First-principles data

ThP2Se6 (P42/m, No. 84), temperature: 300 / Boltzmann equation in PET-MAD, on a structure that the potential relaxed and DFT didn't / mean lattice thermal conductivity κL at room temperature (BTE, machine learning potential) 1.13 W m-1 K-1 / κL along the highest-κL direction (BTE, MLIP, 300 K) 1.35 W m-1 K-1 / smallest principal value of the MLIP-based BTE lattice thermal conductivity tensor at room temperature 1.03 W m-1 K-1 / max-to-min anisotropy ratio of the phonon thermal conductivity at room temperature from BTE calculations with a machine-learned force field 1.31 / directionally averaged lattice thermal conductivity κL of the isotopically pure crystal at room temperature from the phonon BTE with an ML potential 1.14 W m-1 K-1 / mean relative phonon linewidth at room temperature (BTE, machine-learning potential) 1.8 %
Ge3Si (I-42d), temperature: 300 / Boltzmann equation in PET-MAD (on a structure that the potential relaxed and DFT didn't) / mean lattice thermal conductivity κL at room temperature (BTE, machine learning potential) 43.20 W m-1 K-1 / κL along the highest-κL direction (BTE, MLIP, 300 K) 44.00 W m-1 K-1 / smallest principal value of the MLIP-based BTE lattice thermal conductivity tensor at room temperature 41.4 W m-1 K-1 / max-to-min anisotropy ratio of the phonon thermal conductivity at room temperature from BTE calculations with a machine-learned force field 1.06 / directionally averaged lattice thermal conductivity κL of the isotopically pure crystal at room temperature from the phonon BTE with an ML potential 48.10 W m-1 K-1 / mean relative phonon linewidth at room temperature (BTE, machine-learning potential) 0.3 %
Li2Ge2O5 (Ccc2, No. 37), temperature: 300 / Boltzmann equation in PET-MAD, on a structure that the potential relaxed and DFT didn't / mean lattice thermal conductivity κL at room temperature (BTE, machine learning potential) 3.17 W m-1 K-1 / directionally averaged lattice thermal conductivity κL of the isotopically pure crystal at room temperature from the phonon BTE with an ML potential 3.20 W m-1 K-1 / mean relative phonon linewidth at room temperature (BTE, machine-learning potential) 4.9 % / ratio of coherences' conductivity κC to total lattice thermal conductivity at room temperature (Boltzmann equation, machine-learned force field) 14 % / four-phonon scattering fraction for heat-carrying phonons at room temperature (BTE, MLIP) 32 % / MLIP-BTE mean free path Λ50 at 50% thermal conductivity accumulation at room temperature 24.3 nm
LaHoO2Te (P4/nmm, No. 129), temperature: 300 / Boltzmann equation in PET-OMat, on a structure that the potential relaxed and DFT didn't / mean lattice thermal conductivity κL at room temperature (BTE, machine learning potential) 7.21 W m-1 K-1 / κL along the highest-κL direction (BTE, MLIP, 300 K) 9.76 W m-1 K-1 / smallest principal value of the MLIP-based BTE lattice thermal conductivity tensor at room temperature 2.12 W m-1 K-1 / max-to-min anisotropy ratio of the phonon thermal conductivity at room temperature from BTE calculations with a machine-learned force field 4.60 / directionally averaged lattice thermal conductivity κL of the isotopically pure crystal at room temperature from the phonon BTE with an ML potential 7.32 W m-1 K-1 / mean relative phonon linewidth at room temperature (BTE, machine-learning potential) 1.5 %
antiperovskite Sr3GeO (Pnma, No. 62), temperature: 300 / Boltzmann equation in PET-MAD, on a structure that the potential relaxed and DFT didn't / mean lattice thermal conductivity κL at room temperature (BTE, machine learning potential) 2.38 W m-1 K-1 / κL along the highest-κL direction (BTE, MLIP, 300 K) 2.59 W m-1 K-1 / smallest principal value of the MLIP-based BTE lattice thermal conductivity tensor at room temperature 2.21 W m-1 K-1 / max-to-min anisotropy ratio of the phonon thermal conductivity at room temperature from BTE calculations with a machine-learned force field 1.17 / directionally averaged lattice thermal conductivity κL of the isotopically pure crystal at room temperature from the phonon BTE with an ML potential 2.40 W m-1 K-1 / mean relative phonon linewidth at room temperature (BTE, machine-learning potential) 2.2 %
SrI2 (Pbcn, No. 60), temperature: 300 / Boltzmann equation in PET-MAD, on a structure that the potential relaxed and DFT didn't / mean lattice thermal conductivity κL at room temperature (BTE, machine learning potential) 0.45 W m-1 K-1 / κL along the highest-κL direction (BTE, MLIP, 300 K) 0.46 W m-1 K-1 / smallest principal value of the MLIP-based BTE lattice thermal conductivity tensor at room temperature 0.42 W m-1 K-1 / max-to-min anisotropy ratio of the phonon thermal conductivity at room temperature from BTE calculations with a machine-learned force field 1.09 / directionally averaged lattice thermal conductivity κL of the isotopically pure crystal at room temperature from the phonon BTE with an ML potential 0.45 W m-1 K-1 / mean relative phonon linewidth at room temperature (BTE, machine-learning potential) 5.6 %
CuTh2PN2 (P63/mmc, No. 194), temperature: 300 / Boltzmann equation in PET-MAD, on a structure that the potential relaxed and DFT didn't / mean lattice thermal conductivity κL at room temperature (BTE, machine learning potential) 6.70 W m-1 K-1 / κL along the highest-κL direction (BTE, MLIP, 300 K) 8.35 W m-1 K-1 / smallest principal value of the MLIP-based BTE lattice thermal conductivity tensor at room temperature 3.39 W m-1 K-1 / max-to-min anisotropy ratio of the phonon thermal conductivity at room temperature from BTE calculations with a machine-learned force field 2.46 / directionally averaged lattice thermal conductivity κL of the isotopically pure crystal at room temperature from the phonon BTE with an ML potential 6.73 W m-1 K-1 / mean relative phonon linewidth at room temperature (BTE, machine-learning potential) 1.5 %
SmThO3F (R-3m, No. 166), temperature: 300 / Boltzmann equation in PET-OMat, on a structure that the potential relaxed and DFT didn't / mean lattice thermal conductivity κL at room temperature (BTE, machine learning potential) 4.99 W m-1 K-1 / κL along the highest-κL direction (BTE, MLIP, 300 K) 5.94 W m-1 K-1 / smallest principal value of the MLIP-based BTE lattice thermal conductivity tensor at room temperature 3.08 W m-1 K-1 / max-to-min anisotropy ratio of the phonon thermal conductivity at room temperature from BTE calculations with a machine-learned force field 1.93 / directionally averaged lattice thermal conductivity κL of the isotopically pure crystal at room temperature from the phonon BTE with an ML potential 5.06 W m-1 K-1 / mean relative phonon linewidth at room temperature (BTE, machine-learning potential) 2.9 %
Rb3Ag3P2 (R-3m), temperature: 300 / Boltzmann equation in PET-MAD, on a structure that the potential relaxed and DFT didn't / mean lattice thermal conductivity κL at room temperature (BTE, machine learning potential) 0.65 W m-1 K-1 / κL along the highest-κL direction (BTE, MLIP, 300 K) 0.68 W m-1 K-1 / smallest principal value of the MLIP-based BTE lattice thermal conductivity tensor at room temperature 0.63 W m-1 K-1 / max-to-min anisotropy ratio of the phonon thermal conductivity at room temperature from BTE calculations with a machine-learned force field 1.09 / directionally averaged lattice thermal conductivity κL of the isotopically pure crystal at room temperature from the phonon BTE with an ML potential 0.65 W m-1 K-1 / mean relative phonon linewidth at room temperature (BTE, machine-learning potential) 5.3 %
Sr3GaN3 (P63/m, No. 176), temperature: 300 / Boltzmann equation in PET-MAD, on a structure that the potential relaxed and DFT didn't / mean lattice thermal conductivity κL at room temperature (BTE, machine learning potential) 5.35 W m-1 K-1 / κL along the highest-κL direction (BTE, MLIP, 300 K) 6.88 W m-1 K-1 / smallest principal value of the MLIP-based BTE lattice thermal conductivity tensor at room temperature 4.58 W m-1 K-1 / max-to-min anisotropy ratio of the phonon thermal conductivity at room temperature from BTE calculations with a machine-learned force field 1.50 / directionally averaged lattice thermal conductivity κL of the isotopically pure crystal at room temperature from the phonon BTE with an ML potential 5.38 W m-1 K-1 / mean relative phonon linewidth at room temperature (BTE, machine-learning potential) 2.0 %
La6WO12 (R-3, No. 148), temperature: 300 / Boltzmann equation in PET-MAD, on a structure that the potential relaxed and DFT didn't / mean lattice thermal conductivity κL at room temperature (BTE, machine learning potential) 2.84 W m-1 K-1 / κL along the highest-κL direction (BTE, MLIP, 300 K) 3.22 W m-1 K-1 / smallest principal value of the MLIP-based BTE lattice thermal conductivity tensor at room temperature 2.64 W m-1 K-1 / max-to-min anisotropy ratio of the phonon thermal conductivity at room temperature from BTE calculations with a machine-learned force field 1.22 / directionally averaged lattice thermal conductivity κL of the isotopically pure crystal at room temperature from the phonon BTE with an ML potential 2.84 W m-1 K-1 / mean relative phonon linewidth at room temperature (BTE, machine-learning potential) 3.5 %